r2SCAN gives CrAsSe (P2_13, #198) (calculated at 300 K) a 100 × F_cubic/F_harmonic at classical thermal displacements of 16, a four-phonon percentage of the total scattering rate of heat-carrying phonons of 4 and a percentage contribution of tunneling to thermal conductivity of 1. r2SCAN predicts that Mg4Pd15Zn (P4/mmm, #123) has a product of resistivity and electron mean free path along the least favourable axis of 10.1 ×10⁻¹⁶ Ω m². r2SCAN predicts that LaCuS2 (P2_1/c, #14) has a highest longitudinal-optic (LO) polar mode frequency of 311 cm⁻¹. r2SCAN predicts that HfGe(BO3)2 (R-3, #148) has an E_hull of 149 meV/atom, a cohesive energy of 6.52 eV/atom, a ρ of 5.50 g cm⁻³ and a ΔH_f (incl. SOC) of -2.554 eV/atom. r²SCAN+rVV10 predicts that Sn3S4Te2 (P3m1, #156) has a density of states N(E) averaged over approximately E_F ± 0.2 eV of 0.264 states/eV per atom. r2SCAN predicts that Bi4SeS3Te2 (Pm, #6) has a m_h* (harmonic average over directions) of 0.849 m₀. r2SCAN predicts that Cu3Au-type Ni3Pt has a V/N of 11.9 Å^3/atom. r2SCAN predicts that HfFeCoB2 (I-4m2, #119) has a L* of 78, a CIELAB a* of 0.00, a CIE 1976 b* coordinate of 2 and a C* value in CIELAB color space of 2. r²SCAN+rVV10 with HSE06 band edges gives Sr on Ag's site in K2AgSb (Cmcm) (in the growth that favours it most) (remark: further charges may be stable) a midgap formation energy of 1.48 eV. r²SCAN+rVV10 predicts that Se2S (C2, #5) has a bulk modulus B of 19 GPa. r2SCAN gives Sc2Ni5GaB2 (P4/mbm, #127) a number of electrons in occupied 4p states per Ga atom of 2.6, a DOS-weighted average of E − E_F over occupied Ga 4p states of -3.67 eV, a number of electrons in occupied 2p states per B atom of 2.8 and a DOS-weighted average of E − E_F over occupied B 2p states of -4.42 eV. r²SCAN+rVV10 gives KGdZnSe3 (Cmcm, #63) a maximum spin moment within an atomic sphere of 6.98 μ_B and a min E(other magnetic orders) − min E(altermagnetic orders) of -1.2 meV per magnetic atom. PET-OMat-S (machine-learned potential) predicts that SnSi3Ge4 (Pm, #6) has a V/N of 23.8 Å^3/atom. a learned potential predicts that glassy silicon magnesium oxynitride (Si0.63Mg0.37O1.165N0.31) has a mass density of 2.669 g cm⁻³, an atomic density of 80.103 atoms/nm³ and a mean coordination of the cations of 4.282. LDA gives ScNiAl2 (Cmcm) (+1.2% uniaxial strain along [100]) a density of states N(E) averaged over approximately E_F ± 0.2 eV of 0.463 states/eV per atom. PBEsol gives a Ti_Nb⁰ center (next to 8 Nb) in TiNb3 (Fm-3m, #225) (supercell size: 32 atoms) a density of states N(E) averaged over approximately E_F ± 0.4 eV of 1.621 states/eV per atom.